DFT results

r2SCAN run on SrZrGeO5 (C2/c) finished: conventional cell volume (Z = 4) = 453.1 Å³
r²SCAN+rVV10 run on Dy3Au4Zn2 (Amm2) finished: conventional cell volume = 364.7 Å³, number of formula units Z = 2, volume per atom = 20.26 Å³
PBEsol+SOC run on TiTaRuAl5 (P4/mmm, no. 123) finished: conventional cell volume (Z = 1) = 121.1 Å³
PET-MAD-S 1.6 (machine-learned potential) run on RbScF4 (P4/mbm, no. 127) finished: conventional cell volume (12 atoms) = 202.6 Å³
r2SCAN run on B2 NiIn finished: conventional cell volume (Z = 1) = 30.20 Å³
r²SCAN+rVV10 run on ordered BeTe0.5Se0.5 (I-42d, no. 122) finished: conventional cell volume = 313.8 Å³, number of atoms in the cell = 16
WC run on ordered GaAs0.75Sb0.25 (P-43m, no. 215) finished: conventional cell volume = 197.5 Å³, number of atoms in the cell = 8
r2SCAN run on La10OSe14 (I41/acd) finished: conventional cell volume = 5420 Å³, number of formula units Z = 8, volume per atom = 27.10 Å³
MACE-MPA-0 (machine-learned potential) run on MgZn2O3 (P31m, no. 157) finished: conventional cell volume (12 atoms) = 147.7 Å³
r2SCAN run on V2FeRuSb2 (Pm) finished: conventional cell volume (Z = 4) = 415.4 Å³, volume per atom = 17.31 Å³
SOGGA run on La3ZnCd (Cmcm) finished: conventional cell volume = 550.5 Å³, number of atoms in the cell = 20
PBE run on MgZn6Se7 (R3m, no. 160) finished: conventional cell volume (hexagonal axes) = 1010 Å³, number of formula units Z = 3
r2SCAN run on Y2NiPt3In2 (P3m1, no. 156) finished: conventional cell volume = 156.9 Å³, number of formula units Z = 1
LDA run on TiRhAl5 (P4/mmm, no. 123) finished: conventional cell volume = 108.7 Å³, number of atoms in the cell = 7
r2SCAN run on CaFI (P4/nmm, no. 129) finished: conventional cell volume (Z = 2) = 149.3 Å³, volume per atom = 24.89 Å³
r²SCAN+rVV10 run on Sr2BiF (Cmce, no. 64) finished: conventional cell volume (32 atoms) = 976.3 Å³
r²SCAN+rVV10 run on Ag2Sn (Cmcm, no. 63) finished: conventional cell volume = 234.0 Å³, number of atoms in the cell = 12, volume per atom = 19.50 Å³
r2SCAN run on Zr2CS MAX phase finished: conventional cell volume (8 atoms) = 124.1 Å³
r2SCAN run on Y2Zn15Ga2 (R-3m) finished: conventional cell volume (hexagonal axes) = 892.6 Å³, number of atoms in the cell = 57
PBE+D3(BJ) run on zincblende GaP finished: conventional cell volume = 161.5 Å³, number of formula units Z = 4
PBEsol run on GeP3 (R-3m) finished: conventional cell volume (hexagonal axes) = 408.8 Å³, number of atoms in the cell = 24, volume per atom = 17.03 Å³
LDA run on C15 HfW2 (Fd-3m, no. 227) finished: conventional cell volume = 419.7 Å³, number of atoms in the cell = 24
SevenNet-l3i5 (machine-learned potential) run on AgNiAl (R3m, no. 160) finished: conventional cell volume (hexagonal axes, Z = 3) = 137.8 Å³
r²SCAN+rVV10 run on LiAlCl4 (I-4, no. 82) finished: conventional cell volume = 298.3 Å³, number of formula units Z = 2